When CrGa₃Mg₂S₈ (R3̄m) is calculated with r2SCAN shifted to the HSE06 gap, the calculated optical absorption onset relative to Eg is 0.62 eV, the optical absorption edge at 10 μm⁻¹ (direct transitions only) is 3.32 eV, the α at 589 nm (direct transitions only) is 0.00 per μm and the maximum theoretical PV efficiency for a 0.5-micrometer-thick absorber (direct absorption only) is 5.8 %.
When Sn₄CaTe₅ (I4/mmm) is calculated with r2SCAN+rVV10 shifted to the HSE06 gap, the calculated optical absorption onset relative to Eg is 0.09 eV, the optical absorption edge at 10 μm⁻¹ (direct transitions only) is 0.98 eV, the α at 589 nm (direct transitions only) is 95 per μm and the maximum theoretical PV efficiency for a 0.5-micrometer-thick absorber (direct absorption only) is 15.4 %.
When PbFrI₂Br (P4/mmm) is calculated with r2SCAN+rVV10 shifted to the HSE06 gap, the calculated optical absorption onset relative to Eg is 0.05 eV, the optical absorption edge at 10 μm⁻¹ (direct transitions only) is 2.62 eV, the α at 589 nm (direct transitions only) is 3.0 per μm and the maximum theoretical PV efficiency for a 0.5-micrometer-thick absorber (direct absorption only) is 24.2 %.
We ran r2SCAN+U shifted to the HSE06 gap on LiFe(AsO4)(CO3) (P1) and found that its calculated optical absorption onset relative to Eg is 0.04 eV, its optical absorption edge at 10 μm⁻¹ (direct transitions only) is 2.14 eV and its maximum theoretical PV efficiency for a 0.5-micrometer-thick absorber (direct absorption only) is 29.0 %.
When Cu₂BaSe₂ (Pnma) is calculated with r2SCAN shifted to the HSE06 gap, the calculated optical absorption onset relative to Eg is 0.07 eV, the optical absorption edge at 10 μm⁻¹ (direct transitions only) is 2.62 eV, the α at 589 nm (direct transitions only) is 5.1 per μm and the maximum theoretical PV efficiency for a 0.5-micrometer-thick absorber (direct absorption only) is 26.1 %.
When VTeI (P2₁/m) is calculated with r2SCAN+rVV10 shifted to the HSE06 gap, the calculated optical absorption onset relative to Eg is 0.08 eV, the optical absorption edge at 10 μm⁻¹ (direct transitions only) is 1.56 eV, the α at 589 nm (direct transitions only) is 25 per μm and the maximum theoretical PV efficiency for a 0.5-micrometer-thick absorber (direct absorption only) is 28.9 %.
When Ta₆ErCsBr₁₈ (P3̄1c) is calculated with r2SCAN+rVV10 shifted to the HSE06 gap (remark: 4f levels left out), the calculated optical absorption onset relative to Eg is 0.10 eV, the optical absorption edge at 10 μm⁻¹ (direct transitions only) is 1.87 eV, the α at 589 nm (direct transitions only) is 27 per μm and the maximum theoretical PV efficiency for a 0.5-micrometer-thick absorber (direct absorption only) is 20.6 %.
We ran r2SCAN+rVV10 shifted to the HSE06 gap on C₁₀H₁₀O₄ (P1̄) and found that its calculated optical absorption onset relative to Eg is 0.00 eV, its optical absorption edge at 10 μm⁻¹ (direct transitions only) is 2.64 eV, its α at 589 nm (direct transitions only) is 0.00 per μm and its maximum theoretical PV efficiency for a 0.5-micrometer-thick absorber (direct absorption only) is 12.1 %.
When GaMnCs₂S₄ (Fddd) is calculated with r2SCAN+rVV10 shifted to the HSE06 gap, the calculated optical absorption onset relative to Eg is 0.02 eV, the optical absorption edge at 10 μm⁻¹ (direct transitions only) is 2.46 eV, the α at 589 nm (direct transitions only) is 2.3 per μm and the maximum theoretical PV efficiency for a 0.5-micrometer-thick absorber (direct absorption only) is 31.0 %.
We ran r2SCAN shifted to the HSE06 gap on NH₄YbCl₃ (R3) and found that its calculated optical absorption onset relative to Eg is 0.42 eV, its optical absorption edge at 10 μm⁻¹ (direct transitions only) is 4.01 eV, its α at 589 nm (direct transitions only) is 0.00 per μm and its maximum theoretical PV efficiency for a 0.5-micrometer-thick absorber (direct absorption only) is 4.5 %.
We ran r2SCAN+rVV10 shifted to the HSE06 gap on K₅O₂Br (Cmcm) and found that its calculated optical absorption onset relative to Eg is 0.13 eV, its optical absorption edge at 10 μm⁻¹ (direct transitions only) is 4.13 eV, its α at 589 nm (direct transitions only) is 0.035 per μm and its maximum theoretical PV efficiency for a 0.5-micrometer-thick absorber (direct absorption only) is 17.5 %.
When TaCoSr₃O₇ (Aea2) is calculated with r2SCAN+U shifted to the HSE06 gap, the calculated optical absorption onset relative to Eg is 0.54 eV, the optical absorption edge at 10 μm⁻¹ (direct transitions only) is 3.79 eV, the α at 589 nm (direct transitions only) is 0.00 per μm and the maximum theoretical PV efficiency for a 0.5-micrometer-thick absorber (direct absorption only) is 3.4 %.